First-principles data

Within r2SCAN, CaNi2In3 in Cmcm, no. 63 is found to have a number of 3d electrons per nickel atom in filled states of 9.0, an occupied Ni 3d band center relative to the Fermi level of -1.73 eV, a number of 5s electrons per indium atom in filled states of 1.2, an occupied In 5s band center relative to the Fermi level of -5.83 eV, a number of 5p electrons per indium atom in filled states of 2.4 and an occupied In 5p band center relative to the Fermi level of -3.13 eV.

Within r2SCAN, YRhGa6 in P4/mmm, no. 123 is found to have a number of 4d electrons per yttrium atom in filled states of 2.0, an occupied Y 4d band center relative to the Fermi level of -2.69 eV, a number of 4d electrons per rhodium atom in filled states of 8.4, an occupied Rh 4d band center relative to the Fermi level of -2.90 eV, a number of 4s electrons per gallium atom in filled states of 1.0 and an occupied Ga 4s band center relative to the Fermi level of -7.08 eV.

Within r2SCAN+rVV10, C8HKN4O2 in P21/c is found to have a number of 2p electrons per nitrogen atom in filled states of 3.6, a band center ε_2p − E_VBM of occupied N states of -4.00 eV, a number of 1s electrons per hydrogen atom in filled states of 0.5 and a band center ε_1s − E_VBM of occupied H states of -8.75 eV.

LaPdAuSn2 in P21/m was studied in r2SCAN, where its number of 5d electrons per gold atom in filled states equals 9.6, its occupied Au 5d band center relative to the Fermi level equals -5.30 eV, its number of 5s electrons per tin atom in filled states equals 1.5, its occupied Sn 5s band center relative to the Fermi level equals -7.58 eV, its number of 5p electrons per tin atom in filled states equals 2.8 and its occupied Sn 5p band center relative to the Fermi level equals -3.10 eV.

BaRhPdSb2 in P4/nmm was studied in r2SCAN, where its number of 5p electrons per barium atom in filled states equals 6.0, its occupied Ba 5p band center relative to the Fermi level equals -13.59 eV, its number of 4d electrons per rhodium atom in filled states equals 8.6, its occupied Rh 4d band center relative to the Fermi level equals -2.38 eV, its number of 4d electrons per palladium atom in filled states equals 9.4 and its occupied Pd 4d band center relative to the Fermi level equals -3.30 eV.

Within r2SCAN, Ac3Al5SnO14 in P321, no. 150 is found to have a number of 3p electrons per aluminum atom in filled states of 0.7, a band center ε_3p − E_VBM of occupied Al states of -2.93 eV, a number of 6d electrons per actinium atom in filled states of 1.0, a band center ε_6d − E_VBM of occupied Ac states of -2.25 eV, a number of 5f electrons per actinium atom in filled states of 0.4 and a band center ε_5f − E_VBM of occupied Ac states of -1.89 eV.

La3Ga2AlO9 in P-3m1 was studied in r2SCAN, where its number of 4p electrons per gallium atom in filled states equals 0.7, its band center ε_4p − E_VBM of occupied Ga states equals -3.84 eV, its number of 3p electrons per aluminum atom in filled states equals 0.6, its band center ε_3p − E_VBM of occupied Al states equals -3.71 eV, its number of 2p electrons per oxygen atom in filled states equals 4.9 and its band center ε_2p − E_VBM of occupied O states equals -1.99 eV.

Within r2SCAN, monoclinic barium disilicate is found to have a number of 5p electrons per barium atom in filled states of 5.9, a band center ε_5p − E_VBM of occupied Ba states of -9.88 eV, a number of 3p electrons per silicon atom in filled states of 0.9, a band center ε_3p − E_VBM of occupied Si states of -4.45 eV, a number of 2p electrons per oxygen atom in filled states of 5.2 and a band center ε_2p − E_VBM of occupied O states of -2.45 eV.

ordered LaGa0.5Al1.5 in Pmm2, no. 25 was studied in r2SCAN, where its number of 5d electrons per lanthanum atom in filled states equals 2.1, its occupied La 5d band center relative to the Fermi level equals -1.50 eV, its number of 4f electrons per lanthanum atom in filled states equals 0.1, its occupied La 4f band center relative to the Fermi level equals -1.33 eV, its number of 4s electrons per gallium atom in filled states equals 1.0 and its occupied Ga 4s band center relative to the Fermi level equals -6.59 eV.